Computed values

rhombohedral Y4Ru2Ag in R-3m | DFT-r2SCAN | absorption of a small sphere in water (400 to 700 nm) 18 μm²/μm³ | absorption of a small sphere in water (700 to 1350 nm) 5.2 μm²/μm³
tetragonal Sr2FeSbO6 in I4/m | r2SCAN+U (remark: has imaginary modes) | most imaginary phonon frequency -17 cm-1 | highest phonon frequency 767 cm-1